Simulation summary

According to r2SCAN+rVV10, cubic caesium tungstate in Fd-3m, cubic has a magnetization M of 0.00 μB per atom. At the r2SCAN meta-GGA level, cubic tantalum dihydride in Fm-3m, cubic shows a magnetization M of 0.00 μB per atom. According to r2SCAN meta-GGA, orthorhombic dilithium selenide in Pnma, orthorhombic has a magnetization M of 0.00 μB per atom. At the r2SCAN+rVV10 level, c-diindium trioxide shows a magnetization M of 0.00 μB per atom. At the r2SCAN+D4 level, orthorhombic NbIBr3 in Immm, orthorhombic shows a magnetization M of 0.00 μB per atom. According to r2SCAN meta-GGA, rorisite (calcium chlorofluoride) in P4/nmm, tetragonal has a magnetization M of 0.00 μB per atom. According to r2SCAN meta-GGA, tetragonal CsBrF in I4/mmm, tetragonal has a magnetization M of 0.00 μB per atom. At the r2SCAN meta-GGA level, monoclinic Ba6B14O27 in C2, monoclinic shows a magnetization M of 0.00 μB per atom. According to r2SCAN meta-GGA, hexagonal Sc2NS in P6_3/mmc, hexagonal has a magnetization M of 0.00 μB per atom. According to r2SCAN meta-GGA, tetragonal NiCuHg4 in P4/mmm, tetragonal has a magnetization M of 0.00 μB per atom. According to r2SCAN+rVV10, rhombohedral ordered LaSb0.5P0.5 in R-3m, rhombohedral has a magnetization M of 0.00 μB per atom. According to vdW-DF-cx, tetragonal AuAlO2 in I-4m2, tetragonal has a magnetization M of 0.00 μB per atom. At the r2SCAN+rVV10 level, tetragonal Li2PdH4 in I4/mmm, tetragonal shows a magnetization M of 0.00 μB per atom. According to DFT (PBEsol), tetragonal PdPtCuGa in P4/nmm, tetragonal has a magnetization M of 0.00 μB per atom. According to r2SCAN meta-GGA, cubic YMg2 in Fd-3m, cubic has a magnetization M of 0.00 μB per atom. At the r2SCAN meta-GGA level, tetragonal BaIr2B2 in I4/mmm, tetragonal shows a magnetization M of 0.00 μB per atom.